We ran r²SCAN on Zr$_4$Ni$_2$Al$_5$ (space group P2/m, no. 10) and found that its average Bader volume of Zr is 15.5 Å^3, its average Bader volume of Ni is 17.9 Å^3 and its average Bader volume of Al is 19.4 Å^3. When barium titanium trisulfide (BaTiS$_3$) (space group Pnma, no. 62) is calculated with r²SCAN, the average Bader volume of Ba is 25.2 Å^3, the average Bader volume of Ti is 8.9 Å^3 and the average Bader volume of S is 25.9 Å^3. We ran r²SCAN on CaNi$_3$Ga$_2$ (space group P6/mmm, no. 191) and found that its average Bader volume of Ca is 13.1 Å^3, its average Bader volume of Ni is 15.5 Å^3 and its average Bader volume of Ga is 14.6 Å^3. We ran r²SCAN on orthorhombic CePd₂Si (space group Pnma) and found that its average Bader volume of Ce is 19.8 Å^3, its average Bader volume of Pd is 19.7 Å^3 and its average Bader volume of Si is 15.5 Å^3. We ran r²SCAN on Li$_2$Pt$_3$B (space group P4$_3$32, no. 212) and found that its average Bader volume of Li is 3.3 Å^3, its average Bader volume of Pt is 21.8 Å^3 and its average Bader volume of B is 6.2 Å^3. We ran r2SCAN+U on K2NaPuF8 (space group I4/mmm) and found that its average Bader volume of K is 18.1 Å^3, its average Bader volume of Na is 8.9 Å^3, its average Bader volume of Pu is 13.9 Å^3 and its average Bader volume of F is 15.1 Å^3. When Mg$_3$Ag$_{12}$Ga (space group P4/mmm, no. 123) is calculated with r²SCAN, the average Bader volume of Mg is 6.2 Å^3, the average Bader volume of Ag is 20.2 Å^3 and the average Bader volume of Ga is 15.8 Å^3. When Pb$_2$BiVO$_6$ (space group Pnma, no. 62) is calculated with r²SCAN, the average Bader volume of Pb is 24.9 Å^3, the average Bader volume of Bi is 20.9 Å^3, the average Bader volume of V is 7.6 Å^3 and the average Bader volume of O is 15.9 Å^3. When Mg$_2$NiAu (space group P4/mmm, no. 123) is calculated with r²SCAN, the average Bader volume of Mg is 5.5 Å^3, the average Bader volume of Ni is 21.9 Å^3 and the average Bader volume of Au is 29.6 Å^3. We ran r2SCAN+U+rVV10 on Tl$_2$AgCuBr$_5$ (space group Cmc2$_1$, no. 36) and found that its average Bader volume of Tl is 28.0 Å^3, its average Bader volume of Ag is 19.1 Å^3, its average Bader volume of Cu is 14.5 Å^3 and its average Bader volume of Br is 31.7 Å^3. We ran r²SCAN on Pu$_3$CSb (space group Pm$\bar{3}$m, no. 221) and found that its average Bader volume of Pu is 22.6 Å^3, its average Bader volume of C is 13.6 Å^3 and its average Bader volume of Sb is 38.0 Å^3. When Cs$_2$YbBrCl$_3$ (space group I4mm, no. 107) is calculated with r2SCAN+rVV10, the average Bader volume of Cs is 39.3 Å^3, the average Bader volume of Yb is 15.7 Å^3, the average Bader volume of Br is 44.8 Å^3 and the average Bader volume of Cl is 33.7 Å^3. We ran r²SCAN on Al$_2$Ge$_2$O$_7$ (space group C2/m, no. 12) and found that its average Bader volume of Al is 3.6 Å^3, its average Bader volume of Ge is 6.7 Å^3 and its average Bader volume of O is 13.9 Å^3. When CdSbAt (space group P2$_1$/m, no. 11) is calculated with r2SCAN+rVV10, the average Bader volume of Cd is 26.0 Å^3, the average Bader volume of Sb is 37.5 Å^3 and the average Bader volume of At is 53.4 Å^3. When Zr$_4$GeTe$_5$ (space group C2/m, no. 12) is calculated with r2SCAN+rVV10, the average Bader volume of Zr is 15.2 Å^3, the average Bader volume of Ge is 27.1 Å^3 and the average Bader volume of Te is 37.1 Å^3. We ran r2SCAN+U on CoGaRhO4 (space group P4122) and found that its average Bader volume of Co is 11.5 Å^3, its average Bader volume of Ga is 6.9 Å^3, its average Bader volume of Rh is 11.7 Å^3 and its average Bader volume of O is 11.3 Å^3.